Calculations on trigonal ZrNaRbF6 (P312, trigonal) with DFT-PBEsol yield an εs of 5.
With DFT-r2SCAN, we obtain for tetragonal GaPd2SrSb (P4/nmm, tetragonal) a minimum Pd–Ga interatomic distance of 2.53 Å, a minimum Pd–Sb interatomic distance of 2.66 Å and a minimum Sr–Sb interatomic distance of 3.42 Å.
With WC, we obtain for cubic HfZn6O8 (Fm-3m, cubic) a directionally averaged hole effective mass (harmonic mean) of 0.875 m_0.
Calculations on the LaGaxLu1−xO3 (x = 0.5)/CaxPb1−xZrO3 (x = 0.5) heterojunction (substrate: LaInO3(001)) with a dielectric-dependent hybrid+SOC (remark: this method failed a lab check: barrier for electrons) yield a conduction band offset (Ca0.5Pb0.5ZrO3 relative to LaGa0.5Lu0.5O3) of -1.389 eV.
With DFT-HSE06, we obtain for the (100) face of monoclinic Ru2Cr (C2/m, monoclinic) (18.5 Å thick film) a work function of 4.3 eV.
Calculations on Sc2FePdC (P4/mmm) with DFT-r2SCAN yield a volume-normalised absorption cross-section of a small spherical particle in water over 400–700 nm of 19 μm²/μm³ and a volume-normalised absorption cross-section of a small spherical particle in water over 700–1350 nm of 7.8 μm²/μm³.
Calculations on YCuSe2 (P2/m) with DFT-r2SCAN yield an energy above hull (E_hull) of 7 meV atom⁻¹, a cohesive energy per atom of 4.69 eV per atom and a volumetric mass density of 5.57 g/cm3. Experiment gives YCuSe2 (trigonal, P-3) a density of 5.57 g/cm³ (X-ray).
Calculations on Ag2Ga2Bi (I4/mmm) with DFT-r2SCAN yield an unscreened plasma energy of the conduction electrons of 7.68 eV, an unscreened plasma energy (minimum over polarisation directions) of 5.87 eV, a ħω of the lowest plasmon of 11.43 eV, a plasmonic quality factor −ε1/ε2 at 633 nm of 0.83, a solar absorptivity of the opaque material of 23 % and a fraction of daylight transmitted by a 10-nm-thick film of 16 %.